Calculated properties

a photovoltaic cell's simulation (drift-diffusion, with HSE06's gap and AMSET on r²SCAN's bands) run on Ba3Y2O6 (space group I4/mmm, no. 139) finished: cell efficiency under the lamp = 0 %
a photovoltaic cell's simulation (drift-diffusion, with HSE06's gap and AMSET on r²SCAN's bands) run on chalcopyrite cadmium germanium phosphide (space group I-42d, no. 122), light: lamp, lifetime: 1, gap: HSE06, bands: semilocal finished: cell efficiency under the lamp = 28.2 %, open-circuit voltage under the lamp = 0.79 V, short-circuit current per watt under the lamp = 462 mA/W, fill factor under the lamp = 78 %